Compound, Space group, Method, Remark, Tunneling resistance-area product (RA) at zero bias [log₁₀ of Ω cm²]
Mg3N4SnSr, "Cm, monoclinic", "Kwant, on bands from HSE06 with spin-orbit coupling", or more, 5